First-principles data

[hybrid DFT (HSE06)] Pb₄Sn₄SeS₅Te₂ in Fmm2 (remark: doubtful: it includes the strain energy of another functional's geometry): E_mix (ref. Pb₂Sn₂S₃Te and Pb₂Sn₂Se₃Te, both Pmm2) = 6.326 meV/atom